Q: What does r²SCAN give for Ag₇Pd₅ [C2/m]?
A: The volume of the unit cell is 388.6 Å³, the number of formula units Z is 2 and the volume per atom is 16.19 Å³.

Q: What does r²SCAN give for Cd4MgSe5 [I-4m2]?
A: The volume of the unit cell (20 atoms) is 566.2 Å³.

Q: What does GGA-PBEsol give for NbCoCu4 [F-43m]?
A: The volume of the unit cell (24 atoms) is 290.8 Å³.

Task: estimate the r²SCAN result for HgS₂O₇ [P1̄].
Answer: volume of the unit cell (Z = 2) 304.6 Å³ and volume per atom 15.23 Å³

Task: estimate the MACE-MPA-0 (machine-learned potential) result for Hf₅SnN₈ [R3̄m].
Answer: volume of the unit cell (hexagonal axes, Z = 3) 555.5 Å³

Task: estimate the r²SCAN result for Ti₃La₂CaSr₂O₁₂ [P1].
Answer: volume of the unit cell 258.2 Å³ and number of atoms in the cell 20

Task: estimate the vdW-DF3-opt2 result for bismuth thiophosphate [Ibca].
Answer: volume of the unit cell (96 atoms) 2260 Å³

Task: estimate the r²SCAN result for Fe₂Gd₂I [P6₃/mmc].
Answer: volume of the unit cell (10 atoms) 246.3 Å³

Task: estimate the HSE result for HfPt2Si2 [I4/mmm].
Answer: volume of the unit cell (10 atoms) 159.2 Å³

Task: estimate the LC-ωPBE result for NbScSe₄ [C2/m].
Answer: volume of the unit cell 665.9 Å³ and number of formula units Z 4

Task: estimate the r²SCAN result for W₅Ta₂ [R3̄m].
Answer: volume of the unit cell (hexagonal axes, 21 atoms) 344.4 Å³

Q: What does r2SCAN+rVV10 give for AgZr7S14 [P-3]?
A: The volume of the unit cell (Z = 1) is 499.4 Å³.

Task: estimate the MACE-MPA-0 (machine-learned potential) result for ordered Ba₀.₅Ca₀.₅PtGa [C2/m].
Answer: volume of the unit cell (12 atoms) 291.9 Å³

Task: estimate the r²SCAN result for LiSrP [P6₃/mmc].
Answer: volume of the unit cell (6 atoms) 133.8 Å³

Task: estimate the rev-vdW-DF2 result for VNO [I4₁md].
Answer: volume of the unit cell (Z = 4) 131.7 Å³

Task: estimate the GGA-PBEsol result for hexagonal diamond Si [P63/mmc].
Answer: volume of the unit cell (4 atoms) 80.02 Å³

Task: estimate the r²SCAN result for CaZnHf2N4 [Cm].
Answer: volume of the unit cell 398.7 Å³ and number of atoms in the cell 32

Q: What does BEEF-vdW give for Sr2Sb2O2S3 [C2/m]?
A: The volume of the unit cell (18 atoms) is 410.7 Å³.

Q: What does r²SCAN give for CaMgY2 [P4/mmm]?
A: The volume of the unit cell is 131.1 Å³ and the number of atoms in the cell is 4.

Q: What does bond-order (force field) give for Cd2ZnTe3 [Imm2]?
A: The volume of the unit cell is 380.0 Å³ and the number of formula units Z is 2.

Task: estimate the r²SCAN result for WTaCaC [P6₃mc].
Answer: volume of the unit cell (Z = 2) 136.6 Å³

Q: What does MACE-MPA-0 (machine-learned potential) give for ordered In₀.₇₅Al₀.₂₅Sb₀.₇₅As₀.₂₅ [Cm]?
A: The volume of the unit cell (16 atoms) is 523.2 Å³ and the volume per atom is 32.70 Å³.

Q: What does rev-vdW-DF2 give for Bi₂PoTe₂ [R3̄m]?
A: The volume of the unit cell (hexagonal axes) is 533.2 Å³, the number of formula units Z is 3 and the volume per atom is 35.55 Å³.

Q: What does DFT-LDA give for PtIrGe₂ [Pmn2₁]?
A: The volume of the unit cell (Z = 2) is 123.0 Å³.

Task: estimate the HSE06+D3(BJ) result for silver iodide [Cmme].
Answer: volume of the unit cell (Z = 4) 263.7 Å³

Task: estimate the r2SCAN+U result for La2MnVO6 [P21/c].
Answer: volume of the unit cell 249.8 Å³ and number of formula units Z 2

Task: estimate the r²SCAN result for BaMg2Sb2 [I4/mmm].
Answer: volume of the unit cell (10 atoms) 309.9 Å³

Q: What does r²SCAN give for Ta₂TiC₃ [P3̄m1]?
A: The volume of the unit cell is 64.86 Å³ and the number of formula units Z is 1.

Task: estimate the r²SCAN result for Y4MgZn2Ga [R-3m].
Answer: volume of the unit cell (hexagonal axes, Z = 3) 571.0 Å³

Task: estimate the r²SCAN result for NiCaSi [Pnma].
Answer: volume of the unit cell (12 atoms) 203.3 Å³

Q: What does rVV10 give for Sn2ReMoS8 [P3m1]?
A: The volume of the unit cell is 249.9 Å³ and the number of formula units Z is 1.

Q: What does GFN1-xTB (tight binding) give for VNbTi₂N₄ [C2/m]?
A: The volume of the unit cell (Z = 2) is 131.4 Å³.